Calculated properties

r²SCAN run on orthorhombic Pt3PbGe2 (Cmcm) finished: total magnetic moment = 0.00 μB/formula unit
r²SCAN+rVV10 run on tetragonal ZrPd6Bi (P4/mmm) finished: magnetic moment = 0.00 μB per formula unit
r²SCAN run on KYPtSn (F-43m) finished: total magnetic moment = 0.00 μB/formula unit
r²SCAN run on trigonal Rb2NaScAs2O6 (P-3m1) finished: magnetic moment = 0.00 μB/formula unit
r²SCAN+rVV10 run on hexagonal Ba3ScTe5 (P63/mcm) finished: magnetic moment = 0.00 μB/formula unit
r²SCAN run on tetragonal Zr4MnCu (P4/mcc) finished: net magnetic moment = 0.00 μB/formula unit
r²SCAN run on tetragonal Nd12Pt7In (I4/mcm) (remark: 4f moments left out) finished: net moment per formula unit = 0.00 μB
r²SCAN run on orthorhombic Mg5RhPd5Bi (Pmma) finished: total spin moment per formula unit = 0.00 μB
r²SCAN+rVV10 run on hexagonal LaZnSn (P63/mmc) finished: net moment per formula unit = 0.00 μB
r²SCAN run on tetragonal NbNi6Te2 (I-4m2) finished: net moment per formula unit = 0.00 μB
r²SCAN run on K2MnO4 (Pnma) (remark: the magnetic order is undecided) finished: net magnetic moment = 1.00 μB per formula unit
r²SCAN+U run on orthorhombic KTl2CrO4 (Imm2) finished: net magnetic moment = 1.00 μB/formula unit
r²SCAN+D3 run on CdBrF (Pnma) finished: total magnetic moment per formula unit = 0.00 μB
r²SCAN run on ThTl3 (Pm-3m) finished: magnetic moment = 0.00 μB/formula unit
r²SCAN run on Ba4La2Cu5TaO14 (P4/mbm) finished: magnetic moment per formula unit = 0.00 μB
PBE run on Rh2Ga (I4/mmm) finished: net moment per formula unit = 0.00 μB
r²SCAN run on hexagonal palladium monohydride (P63mc) finished: total magnetic moment per formula unit = 0.00 μB
HSEsol run on tetragonal Fe8Co2SnSi (I4/mmm) (remark: another spin order may be lower) finished: magnetic moment per formula unit = 26.28 μB
r²SCAN+rVV10 run on Ta11W5Pb (P4/nmm) finished: total spin moment = 0.00 μB/formula unit
r²SCAN run on cubic TiPtZn2 (F-43m) finished: net magnetic moment per f.u. = 0.00 Bohr magnetons
r²SCAN run on trigonal Zr4H (P3m1) (remark: the magnetic order is undecided) finished: net moment = 0.29 μB/formula unit
PBEsol run on cubic Cu9Al3Ge (P-43m) finished: total spin moment = 0.00 μB per formula unit
HSE06 run on cubic copper tantalum telluride (P-43m) finished: net magnetic moment = 0.00 μB/formula unit
r²SCAN run on BaMn2Sn2 (I4/mmm) finished: M_tot = 0.00 μB per formula unit